Calculated properties

cubic CeRh3 (space group Pm-3m) was studied in HSEsol, where its volume of the unit cell (4 atoms) equals 62.68 Å³.
Within PW91, trigonal SiC (space group P3m1) is found to have a volume of the unit cell of 106.5 Å³ and a number of formula units Z of 5.
trigonal TiTeSe (space group P-3m1) was studied in DFT (r2SCAN), where its volume of the unit cell equals 154.4 Å³ and its number of formula units Z equals 2.
tetragonal Ba7LaIn4Ta4O24 (space group P-42m) was studied in DFT (r2SCAN), where its volume of the unit cell (40 atoms) equals 570.4 Å³.
rhombohedral Nb3Ru2Mo2 (space group R-3m) was studied in DFT (r2SCAN), where its volume of the unit cell (hexagonal axes, Z = 3) equals 334.1 Å³.
Within DFT (LDA), TaWTe8 (space group P422) is found to have a volume of the unit cell (Z = 1) of 279.7 Å³.
RbNaO6 (space group C2/m) was studied in DFT (r2SCAN), where its volume of the unit cell equals 241.1 Å³ and its number of formula units Z equals 2.
CdHg4Se3Te2 (space group Imm2) was studied in DFT (r2SCAN), where its volume of the unit cell equals 635.7 Å³, its number of formula units Z equals 2 and its volume per atom equals 31.79 Å³.
Within DFT (r2SCAN), Ba6AuIn (space group R-3) is found to have a volume of the unit cell (hexagonal axes, 24 atoms) of 1390 Å³.
orthorhombic TiSiO4 (space group Cmmm) was studied in rigid-ion Morse (force field), where its volume of the unit cell equals 112.4 Å³ and its number of atoms in the cell equals 12.
Within DFT-PBEsol, tetragonal Sc5PdAl4 (space group P4/mmm) is found to have a volume of the unit cell of 185.0 Å³ and a number of atoms in the cell of 10.
Within DFT (r2SCAN), orthorhombic Ca4HfAs4 (space group Pnma) is found to have a volume of the unit cell (Z = 4) of 965.9 Å³.
Within DFT-PBEsol, orthorhombic Sr2AuSi (space group Amm2) is found to have a volume of the unit cell of 226.6 Å³, a number of formula units Z of 2 and a volume per atom of 28.32 Å³.
Within MACE-MPA-0 (machine-learned potential), CaZrPd6Si4 (space group P6/mmm) is found to have a volume of the unit cell (12 atoms) of 200.1 Å³.
Within PET-OMat-S (machine-learned potential), rhombohedral GaAlN2 (space group R3m) is found to have a volume of the unit cell (hexagonal axes) of 134.3 Å³ and a number of formula units Z of 3.
cubic W3SiC4 (space group P-43m) was studied in revPBE, where its volume of the unit cell equals 99.74 Å³, its number of formula units Z equals 1 and its volume per atom equals 12.47 Å³.